Calculated properties

At the r2SCAN+rVV10 level, amorphous C38H33Si29 at 2.379 g/cm³ (remark: a learned potential made the glass) shows a pressure (p) of 1.7 GPa.